| formula | space group | system | method | remark | result |
|---|---|---|---|---|---|
| cubic CdZn3S4 | P-43m | F_S defect | r²SCAN with HSE06 band edges | further charges may be stable | transition level (+1/-1) above Ev 2.30 eV; transition level (+1/-1) below Ec 0.64 eV |
| beta-gallium oxide | - | (Va_O–H_i) defect complex | HSE06 | the atom fills the vacancy; at or just beyond a band edge in HSE06 | transition level (+1/-1) above Ev 4.29 eV; transition level (+1/-1) below Ec -0.11 eV |
| monoclinic barium pentatitanate | P21/c | N_O defect, Wyckoff 4e, x = 0.48, y = 0.24, z = 0.24 | r²SCAN with HSE06 band edges | further charges may be stable | triple donor level (+3/+2) above Ev 1.89 eV; triple donor level (+3/+2) below Ec 2.40 eV; double donor level (+2/+1) above Ev 1.95 eV; double donor level (+2/+1) below Ec 2.34 eV; transition level (+1/-1) above Ev 2.06 eV; transition level (+1/-1) below Ec 2.22 eV |
| monoclinic Hf2TiS6 | C2/m | Cl_S defect, Wyck. 4i, x/a = 0.37, y/b = 0, z/c = 0.98 | r²SCAN+rVV10 with HSE06 band edges | further charges may be stable | donor level (+1/0) above Ev 1.04 eV; donor level (+1/0) below Ec 0.27 eV |
| tetragonal rutile tin dioxide | - | P_O defect | r²SCAN with HSE06 band edges | further charges may be stable | donor level (+1/0) above Ev 2.69 eV; donor level (+1/0) below Ec 0.15 eV |
| monoclinic AsSe2 | C2 | F_Se defect, 4c (0.17, 0.79, 0.85) | HSE06 | - | donor level (+1/0) above Ev 1.17 eV; donor level (+1/0) below Ec 0.59 eV; acceptor level (0/-1) above Ev 1.18 eV; acceptor level (0/-1) below Ec 0.58 eV |
| Mg2GeS4 | Pnma | S vacancy, site 8d at 0.17 0.52 0.25 | r²SCAN with HSE06 band edges | further charges may be stable | double donor level (+2/+1) above Ev 1.08 eV; double donor level (+2/+1) below Ec 2.42 eV; donor level (+1/0) above Ev 1.21 eV; donor level (+1/0) below Ec 2.29 eV |
| SrCaO2 | I41/amd | Co on Ca's site | r²SCAN with HSE06 band edges | - | triple donor level (+3/+2) above Ev 0.12 eV; triple donor level (+3/+2) below Ec 4.90 eV; double donor level (+2/+1) above Ev 0.79 eV; double donor level (+2/+1) below Ec 4.23 eV; donor level (+1/0) above Ev 2.00 eV; donor level (+1/0) below Ec 3.02 eV |
| tetragonal AGGS | I-4 | Va_Ga defect | HSE06 | further charges may be stable | double donor level (+2/+1) above Ev 0.40 eV; double donor level (+2/+1) below Ec 2.67 eV; transition level (+1/-1) above Ev 1.18 eV; transition level (+1/-1) below Ec 1.89 eV; transition level (-1/-3) above Ev 2.02 eV; transition level (-1/-3) below Ec 1.05 eV |
| rhombohedral alite (tricalcium silicate) | - | Li_Ca defect, 9b site (0.18, 0.82, 0.55) | DD-RSH-CAM | further charges may be stable; The perfect crystal gains by a distortion that a defect or a carrier set off in another calculation, so it is probably unstable at 0 K, and these numbers are for the undistorted form | acceptor level (0/-1) above Ev 2.27 eV; acceptor level (0/-1) below Ec 4.40 eV |
| diamond cubic Si | Fd-3m | Pt on Si's site next to Zn on Si's site | HSE06 | at or just beyond a band edge in HSE06 | double acceptor level (-1/-2) above Ev 1.21 eV; double acceptor level (-1/-2) below Ec -0.07 eV |
| AgIn2SbTe2 | Cmc21 | Sb on Te's site | HSE06 | - | acceptor level (0/-1) above Ev 0.07 eV; acceptor level (0/-1) below Ec 0.40 eV |
| hexagonal PrErH2Cl4 | P-6m2 | Cl_i defect | r²SCAN+rVV10 with HSE06 band edges | 4f levels left out | transition level (+1/-1) above Ev 2.54 eV; transition level (+1/-1) below Ec 2.46 eV |
| monoclinic barium hexathiohypodiphosphate | P21/c | H_i defect | DD-RSH-CAM | - | transition level (+1/-1) above Ev 2.80 eV; transition level (+1/-1) below Ec 2.28 eV |
| tetragonal thorium oxyselenide | P4/nmm | Y_Th defect | r²SCAN with HSE06 band edges | - | acceptor level (0/-1) above Ev 0.01 eV; acceptor level (0/-1) below Ec 1.60 eV |
| SrAl2O4 | P21 | Li on Sr's site, site 2a at 0.2 0 0.03 | DD-RSH-CAM | further charges may be stable | acceptor level (0/-1) above Ev 2.51 eV; acceptor level (0/-1) below Ec 5.78 eV |
| theta-alumina | - | (Ga_Al–Va_O) defect complex | HSE06 | Ga_Al–v_O(+2) has rearranged away from the named sites | transition level (+2/0) above Ev 2.68 eV; transition level (+2/0) below Ec 3.89 eV |
| orthorhombic lithium triniobate | Cmcm | Nb_Li defect | r²SCAN with HSE06 band edges | further charges may be stable | transition level (+4/+3) above Ev 2.95 eV; transition level (+4/+3) below Ec 1.20 eV |
| pyrochlore-type scandium disilicate | - | Va_O defect, on the 48f position with (x, y, z) = (0.43, 0.12, 0.12) | r²SCAN with HSE06 band edges | further charges may be stable | double donor level (+2/+1) above Ev 4.07 eV; double donor level (+2/+1) below Ec 1.61 eV; donor level (+1/0) above Ev 4.08 eV; donor level (+1/0) below Ec 1.60 eV |
| monoclinic C4H5AgN2 | P21/c | Va_H defect, Wyckoff 4e, x = 0.16, y = 0.48, z = 0.11 | r²SCAN+rVV10 with HSE06 band edges | - | donor level (+1/0) above Ev 0.52 eV; donor level (+1/0) below Ec 4.06 eV; acceptor level (0/-1) above Ev 3.27 eV; acceptor level (0/-1) below Ec 1.31 eV |
| orthorhombic Sr2YAlTe5 | Cmc21 | Va_Y defect | r²SCAN+rVV10 with HSE06 band edges | further charges may be stable | transition level (+1/-1) above Ev 0.59 eV; transition level (+1/-1) below Ec 1.18 eV; triple acceptor level (-2/-3) above Ev 1.18 eV; triple acceptor level (-2/-3) below Ec 0.59 eV |
| HZO | Pc | (Sc_Hf–Y_Hf) defect complex, ordered alloy | r²SCAN | the host may rearrange around Sc_Hf–Y_Hf(+2); the host may rearrange around Sc_Hf–Y_Hf(+1) | double donor level (+2/+1) above Ev -0.15 eV |
| coesite (silica) | - | Va_O defect, on the 8f position with (x, y, z) = (0.23, 0.35, 0.67) | HSE06 | further charges may be stable | transition level (+2/0) above Ev 3.31 eV; transition level (+2/0) below Ec 4.39 eV |
| monoclinic LaSb3Te6 | P21/m | La_i defect | HSE06 | - | transition level (+3/+1) above Ev 0.44 eV; transition level (+3/+1) below Ec 0.39 eV |
| triclinic NdMoO4Br | P-1 | Se_Br defect, Wyck. 2i, x/a = 0.24, y/b = 0.03, z/c = 0.48 | r²SCAN with HSE06 band edges | 4f levels left out | double donor level (+2/+1) above Ev 0.28 eV; double donor level (+2/+1) below Ec 2.79 eV; donor level (+1/0) above Ev 1.45 eV; donor level (+1/0) below Ec 1.61 eV; acceptor level (0/-1) above Ev 1.78 eV; acceptor level (0/-1) below Ec 1.28 eV |
| monoclinic strontium metavanadate | C2/m | Va_O defect, Wyck. 4i, x/a = 0.02, y/b = 0, z/c = 0.68 | r²SCAN with HSE06 band edges | further charges may be stable; The perfect crystal gains by a distortion that a defect or a carrier set off in another calculation, so it is probably unstable at 0 K, and these numbers are for the undistorted form | double donor level (+2/+1) above Ev 2.17 eV; double donor level (+2/+1) below Ec 1.83 eV |
| monoclinic zirconia | P21/c | (C_O–F_i) defect complex | HSE06 | C_O–F_i(0) can rearrange into a lower defect; the host may rearrange around C_O–F_i(0); C_O–F_i(-1) can rearrange into a lower defect; the host may rearrange around C_O–F_i(-1); C_O–F_i can rearrange into a lower defect | acceptor level (0/-1) above Ev 3.35 eV; acceptor level (0/-1) below Ec 1.86 eV |
| a-Na2Si2O5 | - | vanadium-on-silicon substitution, ⟨…⟩ over sites | HSE06 | this method failed its lab check; a learned potential made the glass; HSE06 spreads holes too much in silica | donor level (+1/0) above Ev 1.58 eV; donor level (+1/0) below Ec 3.64 eV; acceptor level (0/-1) above Ev 3.62 eV; acceptor level (0/-1) below Ec 1.59 eV |
| orthorhombic hafnium oxide | Pca21 | P_i defect | DD-RSH-CAM | - | transition level (-1/-3) above Ev 5.00 eV; transition level (-1/-3) below Ec 2.18 eV |